{"compound": "double perovskite La2CoIrO6", "method": "r2SCAN+U", "remark": "not an altermagnet", "maximum spin polarization of the current over all directions [%]": 0.00, "maximum altermagnetic splitting ΔE_max [eV]": 0.00, "average altermagnetic spin splitting [eV]": 0.000}
{"compound": "Y2MnNi", "space_group": "I4_1md, #109", "method": "r2SCAN", "maximum spin polarization of the current over all directions [%]": 7, "maximum altermagnetic splitting ΔE_max [eV]": 0.61, "average altermagnetic spin splitting [eV]": 0.104, "altermagnetic (AM) stabilisation energy ΔE = min(E_non-AM) − min(E_AM) [meV per magnetic atom]": 29.7}